Simulation summary

| crystal | space group | case | method | strain normal to the (11-20) plane [%] |
|---|---|---|---|---|
| NiAs-type BaO | P63/mmc | -1.6% biaxial strain in the (11-20) plane | HSE06 | 1.484 |